Simulation summary

Crystal & Space group & System & Method & Frequency below which heat is carried (50%) [cm-1] & Frequency below which heat is carried (90%) [cm-1] \\
\hline
gallium tantalum oxide (GaTaO4) & Pna21 & temperature: 600 K & DFT (r2SCAN) & 62 & 307 \\
BiSbTe & Pnma & temperature: 300 K & r2SCAN+rVV10 & 32 & 111 \\
magnesium mercury telluride (MgHgTe2) & R3m & temperature: 300 K & r2SCAN+rVV10 & 33 & 68 \\
sodium yttrium scandium selenide (Na3Y2ScSe6) & C2/m & temperature: 600 K & r2SCAN+rVV10 & 63 & 123 \\